{"formula": "Hf15Re9Ir8", "sg": "F-43m", "xc": "r2SCAN meta-GGA", "bulk modulus K [GPa]": 229}
{"formula": "ScHf3Nb2", "sg": "P-62m", "xc": "MACE-MPA-0 (machine-learned potential)", "frequency of the lowest Γ-point optical mode (negative values denote imaginary frequencies) [cm⁻¹]": 34.41}
{"formula": "high-pressure UO3", "case": "(100) surface plane, 13.0 Å film", "xc": "PBEsol+D4", "CBM depth below vacuum [eV]": 4.98}
{"formula": "SrRu2Ga2B", "sg": "P4/mmm", "xc": "r2SCAN meta-GGA", "ρλ along the worst axis [×10⁻¹⁶ Ω m²]": 18.9}
{"formula": "KScVCl6", "sg": "P-31c", "xc": "r2SCAN+U+rVV10 shifted to the HSE06 gap", "refractive index for 589 nm light polarised normal to the c axis": 1.77, "index of refraction for c-polarized light (589 nm)": 1.73}
{"formula": "TmNiAl2", "sg": "Cmcm", "xc": "r2SCAN meta-GGA", "bulk modulus K [GPa]": 104}
{"formula": "PbHfS3", "sg": "Pnma", "xc": "HSE06 + SOC", "σ/τ (undoped, 900 K) [×10¹⁸ per Ω m s]": 3.5e-05}
{"formula": "HfSSe", "sg": "C2/m", "case": "at 1.5 GPa", "xc": "vdW-DF2", "computed band gap [eV]": 0.58}